Calculated properties

Formula & Space group & Case & Method & Result & experiment \\
\hline
cubic FeRuSiTi & F4̄3m & - & DFT (r2SCAN) & stiffness matrix element C11 473 GPa; stiffness matrix element C12 146 GPa; stiffness matrix element C44 139 GPa & - \\
sapphire (alumina) & - & germanium-hafnium pair (GeAl–HfAl) & DFT (r2SCAN) & complex binding energy for (Ge_{Al}-Hf_{Al})²⁺ formed from Ge_{Al}⁺ + Hf_{Al}⁺ (positive means attraction) -0.38 eV; complex binding energy for (Ge_{Al}-Hf_{Al})⁰ formed from Ge_{Al}⁻ + Hf_{Al}⁺ (positive means attraction) 1.46 eV; complex binding energy for (Ge_{Al}-Hf_{Al})⁻ formed from Ge_{Al}⁻ + Hf_{Al}⁰ (positive means attraction) 1.48 eV; complex binding energy for (Ge_{Al}-Hf_{Al})²⁻ formed from Ge_{Al}⁻ + Hf_{Al}⁻ (positive means attraction) 1.98 eV & - \\
rhombohedral InS₂Sc & R3̄m & - & hybrid DFT (HSE06) & calculated E_g^dir 2.17 eV; ρ 4.08 g/cm3; E_hull (compound itself excluded from the hull) 57 meV atom⁻¹ & - \\
monoclinic IrPdSb₆ & C2/m & - & r2SCAN+rVV10 & formation energy per atom -0.28 eV per atom & - \\
orthorhombic Al₂AuMg₈ & Immm & - & DFT (r2SCAN) & hyperbolic bandwidth 0.00 eV; mean interband ε″ (800–2500 nm) 47 & - \\
Im-3m W(111) on R-3m SnSb2Te4(0001) & - & - & r2SCAN+rVV10 & shortest film–substrate distance 2.74 Å; interface dipole Δ 0.07 eV & - \\
hexagonal C₂SbTeZr₄ & P6̄m2 & - & DFT (r2SCAN) & intrinsic resistivity at 300 K 37.3 micro-ohm cm & - \\
trigonal Ba₃Cu₂Mg₂Sb₄ & P3̄m1 & - & r2SCAN+rVV10 & pressure coefficient of the highest-frequency mode 5.2 cm-1/GPa; γ_i of the highest-frequency mode 0.93; γ_min for phonon modes with ω ≥ 50 cm-1 0.4; K_0 46 GPa & - \\
cubic zinc polonide (ZnPo) & F4̄3m & - & HSE06+D3 & calculated E_g^dir 0.62 eV; ρ 7.50 g/cm3; E_hull (compound itself excluded from the hull) -255 meV atom⁻¹ & density 7.2 g/cm³ (sphalerite) \\
hexagonal CuIn₃Pt₂Sc₃ & P6̄2m & - & DFT (r2SCAN) & stiffness matrix element C11 199 GPa; stiffness matrix element C12 82.7 GPa; stiffness matrix element C13 86.8 GPa; stiffness matrix element C33 134 GPa; stiffness matrix element C44 69.0 GPa & - \\
hexagonal Ca₂La₃Sb₃ & P6₃/mcm & - & r2SCAN+rVV10 & number of electrons per f.u. not assigned to any atom 0.28 & - \\
monoclinic CMn₂Si₂Sr₂ & C2/m & - & DFT (r2SCAN) & T_MF 1880 K; T_CW 705 K; total magnon bandwidth W_mag 600 meV & - \\
monoclinic Co₂Hf₃Ta₂ & C2/m & at 8 GPa & DFT (r2SCAN) & density of states N(E) averaged over approximately E_F ± 0.2 eV 0.725 states/eV per atom & - \\
hexagonal BaCdHP & P6₃mc & - & DFT (r2SCAN) & electron band mass 0.39 m_e & - \\
tetragonal ordered Hf₀.₅Ti₁.₅Sb & I4mm & - & DFT (r2SCAN) & product of resistivity and electron mean free path along the least favourable axis 32.2 ×10⁻¹⁶ Ω m² & - \\
triclinic Br₈CrKSn₂ & P1̄ & - & r2SCAN+U+rVV10 & formation energy relative to the convex hull 48 meV atom⁻¹; ρ 4.28 g/cm3; energy of formation including the spin-orbit interaction -1.039 eV per atom & - \\